DFT results

| Compound | Space group | Theory | Result |
|---|---|---|---|
| Y2S3 (yttrium sulfide) | #62 | r2SCAN | volume of the conventional unit cell 433.0 Å³; number of formula units Z 4 |
| Pb3STe2 | Cmmm | PET-OMat-S (machine-learned potential) | cell volume (24 atoms) 789.8 Å³; volume per atom 32.91 Å³ |
| CdHg5Te6 (cadmium mercury telluride) | #156 | r2SCAN | unit cell volume (Z = 1) 426.6 Å³ |
| Sn4Ge4SeSTe6 | #2 | PET-MAD-S 1.6 (machine-learned potential) | volume of the unit cell (16 atoms) 451.8 Å³ |
| Rb3MnBr5 (rubidium manganese bromide) | #140 | r2SCAN | volume of the unit cell 1296 Å³; number of formula units Z 4 |
| Ca4HfZr3S12 (calcium hafnium zirconium sulfide) | #6 | HSE06 | volume of the conventional unit cell 434.6 Å³; number of atoms in the cell 20; volume per atom 21.73 Å³ |
| ErOF | #129 | r2SCAN | volume of the unit cell (Z = 2) 68.50 Å³; volume per atom 11.42 Å³ |
| Cu2MgSiSe2S2 | #31 | r²SCAN+rVV10 | unit-cell volume (16 atoms) 319.4 Å³ |